Computed values

Formula  Space group  Method  Result  measured
U2PS  C2/c  DFT-r2SCAN  ρ_calc 9.97 g/cc; energy above the lowest-energy combination of other phases -11 meV per atom; E_coh per atom 5.90 eV per atom; DOS at the Fermi level 0.67 per eV per atom  -
Cu2AgGe  Fm-3m  DFT-r2SCAN  ρ_calc 8.998 g/cc; mean nearest-neighbor separation 2.642 angstrom; length of lattice vector a 6.101 angstrom; mean Ag-site bond distance (CN = 8) 2.642 angstrom  -
Gd2AsTe  I41/amd  DFT-r2SCAN  ρ_calc 7.71 g/cc; E_coh per atom 4.97 eV per atom; DOS at the Fermi level 0.41 per eV per atom  -
L12 TaRh3  Pm-3m  DFT-r2SCAN  ρ_calc 14.10 g/cc; DOS at the Fermi level 0.466 per eV per atom  -
Ni4Li3F18  P1  r2SCAN+U  ρ_calc 3.85 g/cc  -
U3Si2B4  Cmmm  DFT-r2SCAN  ρ_calc 11.49 g/cc; E_coh per atom 6.03 eV per atom; DOS at the Fermi level 0.768 per eV per atom  -
Ti2TlO4  Immm  r2SCAN+rVV10  ρ_calc 6.04 g/cc; E_coh per atom 6.14 eV per atom; DOS at the Fermi level 0.369 per eV per atom  -
Pt3Sc2Ge2  Pbam  DFT-r2SCAN  ρ_calc 11.60 g/cc; energy above the lowest-energy combination of other phases -2 meV per atom; E_coh per atom 5.79 eV per atom; DOS at the Fermi level 0.23 per eV per atom  -
Co2CsF7  I4/mcm  r2SCAN+U  ρ_calc 4.25 g/cc; energy above the lowest-energy combination of other phases 17 meV per atom  -
PtSc  Pnma  DFT-r2SCAN  ρ_calc 10.77 g/cc; E_coh per atom 6.16 eV per atom; DOS at the Fermi level 0.56 per eV per atom  -
RhCoMnZr  F-43m  DFT-r2SCAN  ρ_calc 8.41 g/cc; E_coh per atom 5.27 eV per atom; DOS at the Fermi level 0.40 per eV per atom  -
YNiZn4  P-6m2  DFT-r2SCAN  ρ_calc 7.19 g/cc; E_coh per atom 2.82 eV per atom; DOS at the Fermi level 0.51 per eV per atom  -
HfGeTe3  C2/m  r2SCAN+rVV10  ρ_calc 6.91 g/cc; energy above the lowest-energy combination of other phases 26 meV per atom; E_coh per atom 4.24 eV per atom  -
Cu3Sr2O6  C2/m  DFT-PBE  ρ_calc 4.74 g/cc; E_coh per atom 4.40 eV per atom; DOS at the Fermi level 0.37 per eV per atom  -
Au2PtI2Cl2  P-1  r2SCAN+rVV10  ρ_calc 7.85 g/cc; E_coh per atom 2.98 eV per atom  -
PtPdCs2  Amm2  r2SCAN+rVV10  ρ_calc 6.78 g/cc; E_coh per atom 3.02 eV per atom; DOS at the Fermi level 0.20 per eV per atom  -
Li2I2O8  P1  DFT-PBEsol  ρ_calc 3.71 g/cc  -
Cu2GdI5  I4/m  DFT-r2SCAN  ρ_calc 5.43 g/cc; energy above the lowest-energy combination of other phases 66 meV per atom; E_coh per atom 3.11 eV per atom  -
CaIn2S4  P3m1  DFT-r2SCAN  ρ_calc 3.73 g/cc; energy above the lowest-energy combination of other phases 34 meV per atom; E_coh per atom 3.89 eV per atom  CaIn2S4 (spinel, Fd-3m): density = 4.1 g/cm³
CrNaGe2O6  C2/c  r2SCAN+U  ρ_calc 4.59 g/cc; energy above the lowest-energy combination of other phases -6 meV per atom  -
Ta2BBr2  P-3m1  r2SCAN+rVV10  ρ_calc 9.41 g/cc; energy above the lowest-energy combination of other phases 57 meV per atom; E_coh per atom 6.08 eV per atom; DOS at the Fermi level 0.19 per eV per atom  -
LiKBr2  Cmc21  DFT-r2SCAN  ρ_calc 2.91 g/cc; energy above the lowest-energy combination of other phases 5 meV per atom; E_coh per atom 3.13 eV per atom  -
Cd3Tl2Se4  Pmc21  r2SCAN+rVV10  ρ_calc 6.66 g/cc; energy above the lowest-energy combination of other phases 44 meV per atom; E_coh per atom 2.75 eV per atom  -
Bi2CdK  I4/mmm  DFT-r2SCAN  ρ_calc 6.64 g/cc; energy above the lowest-energy combination of other phases 67 meV per atom; E_coh per atom 1.88 eV per atom; DOS at the Fermi level 0.38 per eV per atom  -
AuAgCl4  I-4  optB86b-vdW  ρ_calc 4.59 g/cc; energy above the lowest-energy combination of other phases 38 meV per atom  -
SnMg2O4  Pbam  DFT-r2SCAN  ρ_calc 4.95 g/cc; E_coh per atom 5.05 eV per atom  SnMg2O4 (Fd-3m): density = 4.74 g/cm³
La3O2NSe  R3m  DFT-r2SCAN  ρ_calc 6.38 g/cc; energy above the lowest-energy combination of other phases 27 meV per atom; E_coh per atom 6.37 eV per atom  -
TaSnS2  P-6m2  DFT-r2SCAN  ρ_calc 7.19 g/cc; energy above the lowest-energy combination of other phases 4 meV per atom; E_coh per atom 5.22 eV per atom; DOS at the Fermi level 0.26 per eV per atom  TaSnS2 (P63/mmc): density = 7.31 g/cm³ (density from cell, neutron powder diffraction)
LiClO4  P-1  DFT-r2SCAN  ρ_calc 2.40 g/cc; energy above the lowest-energy combination of other phases 67 meV per atom; E_coh per atom 3.02 eV per atom  LiClO4 (orthorhombic, Pnma): density = 2.43 g/cm³ (293 K)
Cd3LuCsTe5  P3m1  DFT-r2SCAN  ρ_calc 5.79 g/cc; energy above the lowest-energy combination of other phases 27 meV per atom; E_coh per atom 2.91 eV per atom  -
Zr5Sb4  P63/mcm  r2SCAN+rVV10  ρ_calc 7.90 g/cc; E_coh per atom 5.37 eV per atom; DOS at the Fermi level 0.689 per eV per atom  -
V2HgO6  C2/c  r2SCAN+rVV10  ρ_calc 6.14 g/cc; energy above the lowest-energy combination of other phases 45 meV per atom; E_coh per atom 5.13 eV per atom  -